DFT results

| Crystal | Space group | Case | Method | Remark | Result |
|---|---|---|---|---|---|
| BaGeSiS₄ | P2₁/m | substitutional phosphorus on the silicon site (PSi) | HSE06 | - | transition level above valence band (+1/-1) 1.84 eV; transition level below conduction band (+1/-1) 1.56 eV |
| RbAgTcF₆ | P3̄1c | - | r2SCAN | - | site moments (Tc) 1.73 μB; site moments (F) 0.07 μB |
| CaPdZnSi₂ | I4̄m2 | - | r2SCAN | - | mean interband ε2 from 800 to 2500 nm 20 |
| Eu₂PI | R3̄m | - | r2SCAN+rVV10 | - | vibrational free energy (50 K) 21 meV/atom; vibrational free energy (100 K) 14 meV/atom; vibrational free energy (200 K) -14 meV/atom; vibrational free energy (298 K) -53 meV/atom; vibrational free energy (600 K) -218 meV/atom; vibrational free energy (1000 K) -496 meV/atom |
| Y₂Ni₅Zn₅ | Pmmm | - | r2SCAN | - | interband ε2 (3 eV) 8.6; interband ε2 (5 eV) 5.3 |
| indium phosphide (100) contacted by titanium digermanide | - | - | r2SCAN with HSE06 band edges | this method failed a lab check: a barrier's change between two contacts on one III–V crystal; this method failed a lab check: a barrier's change between two nitrides or other such compounds on Si or Ge | electron barrier 0.314 eV; hole barrier 1.02 eV |
| ordered HgSe₀.₇₅Te₀.₂₅ | Pmm2 | - | r2SCAN | without LO-TO splitting | highest zone-center phonon 166 cm⁻¹ |
| Li₆CdIn | Amm2 | - | r2SCAN | - | width of hyperbolic range 0.00 eV; mean interband ε2 from 800 to 2500 nm 37 |